AlF3 in Cmcm
functional: r²SCAN
mean vibrational wavenumber of the Al sublattice: 467 cm-1
mean vibrational wavenumber of the F sublattice: 362 cm-1

η-TiNi3 in P63/mmc
functional: r²SCAN
mean vibrational wavenumber of the Ti sublattice: 230 cm-1
mean vibrational wavenumber of the Ni sublattice: 208 cm-1

PbTi2O5 in Pmmn, no. 59
functional: r²SCAN
mean vibrational wavenumber of the Pb sublattice: 69 cm-1
mean vibrational wavenumber of the Ti sublattice: 348 cm-1
mean vibrational wavenumber of the O sublattice: 407 cm-1

Ba2CaB2S6 in C2/m, no. 12
functional: r²SCAN
mean vibrational wavenumber of the Ba sublattice: 74 cm-1
mean vibrational wavenumber of the Ca sublattice: 182 cm-1
mean vibrational wavenumber of the B sublattice: 624 cm-1
mean vibrational wavenumber of the S sublattice: 226 cm-1

C4H4MnN8O2 in P21/c
functional: r²SCAN+rVV10
mean vibrational wavenumber of the Mn sublattice: 186 cm-1
mean vibrational wavenumber of the C sublattice: 863 cm-1
mean vibrational wavenumber of the O sublattice: 469 cm-1
mean vibrational wavenumber of the N sublattice: 682 cm-1
mean vibrational wavenumber of the H sublattice: 1663 cm-1